DFT results

cubic Ga3O4 (space group Fd-3m, no. 227)
functional: PET-OMat-S (machine-learned potential)
unit cell volume (56 atoms): 640.0 Å³

triclinic NbVF6 (space group P-1, no. 2)
functional: r2SCAN
unit cell volume: 115.6 Å³
number of atoms in the cell: 8

orthorhombic MnFe5Co6 (space group Immm, no. 71)
functional: r2SCAN
unit cell volume (Z = 2): 276.0 Å³

tetragonal Fe5Ni2 (space group I4/mmm, no. 139)
functional: r2SCAN
unit cell volume: 161.3 Å³
number of atoms in the cell: 14
volume per atom: 11.52 Å³

TaCu (space group P-6m2)
functional: MACE-MPA-0 (machine-learned potential)
unit cell volume (Z = 1): 30.46 Å³

hexagonal CoFe (space group P-6m2, no. 187)
functional: PET-OMAD-S (machine-learned potential)
unit cell volume: 19.65 Å³
number of formula units Z: 1
volume per atom: 9.824 Å³

tetragonal BaHfO2S (space group P4/mmm, no. 123)
functional: MACE-MPA-0 (machine-learned potential)
unit cell volume: 91.52 Å³
number of formula units Z: 1
volume per atom: 18.30 Å³

monoclinic SiPN3 (space group C2/m, no. 12)
functional: r2SCAN
unit cell volume (Z = 4): 168.0 Å³

orthorhombic NbWS4 (space group Amm2, no. 38)
functional: vdW-DF-cx
unit cell volume: 221.2 Å³
number of formula units Z: 2

orthorhombic HfZr2AlN (space group Cmcm, no. 63)
functional: PBEsol
unit cell volume: 337.2 Å³
number of atoms in the cell: 20

rhombohedral ordered InP0.875As0.125 (space group R3m, no. 160)
functional: r2SCAN
unit cell volume (hexagonal axes, 48 atoms): 1252 Å³

tetragonal TiZn2Sb (space group P4/mmm, no. 123)
functional: HISS
unit cell volume (4 atoms): 67.92 Å³

tetragonal TaPtZn2 (space group P4mm, no. 99)
functional: r2SCAN+rVV10+SOC
unit cell volume (4 atoms): 59.01 Å³

tetragonal CoNiSi4 (space group P4/mmm, no. 123)
functional: PET-OMat-S (machine-learned potential)
unit cell volume: 77.65 Å³
number of atoms in the cell: 6

tetragonal Y3PdCd2 (space group P4/mmm, no. 123)
functional: PBEsol
unit cell volume: 140.7 Å³
number of atoms in the cell: 6

monoclinic Hf6N5 (space group C2/m, no. 12)
functional: PBEsol
unit cell volume (22 atoms): 273.0 Å³
volume per atom: 12.41 Å³